First-principles data

Compound, Symmetry, System, Theory, Adsorption energy ΔE_H calculated with the BEEF-vdW functional [eV], Adsorption energy ΔE_S calculated with the BEEF-vdW functional [eV], Difference in adsorption energies ΔE_ads(H) − ΔE_ads(S) at the BEEF-vdW level [eV]
Co5Al6, Immm, (001) surface, "BEEF-vdW, on RPBE's structures", -0.40, -1.78, 1.38